DFT (r2SCAN) predicts that CoKSe3Ta [P2_1/m] has a DOS(E_F) (with SOC) of 0.14 per eV per atom.
DFT (r2SCAN) gives Ag2ScSe6Sn3 [C2/m] a DOS(E_F) (with SOC) of 0.22 per eV per atom.